{"compound": "Ca2Cu3Ga2", "space_group": "C2/m, no. 12", "method": "r2SCAN", "conventional cell volume [Å³]": 265.0, "number of atoms in the cell": 14, "volume per atom [Å³]": 18.93}
{"compound": "C8H7BrS2", "space_group": "P-1, no. 2", "method": "HSE06+D3", "conventional cell volume [Å³]": 456.0, "number of formula units Z": 2, "volume per atom [Å³]": 12.67}
{"compound": "Sr2TiSnO6", "space_group": "Fm-3m, no. 225", "method": "MACE-MPA-0 (machine-learned potential)", "cell volume (40 atoms) [Å³]": 519.8, "volume per atom [Å³]": 13.00}
{"compound": "TiCoNi2Al4", "space_group": "Pm, no. 6", "method": "WC", "cell volume [Å³]": 111.9, "number of formula units Z": 1}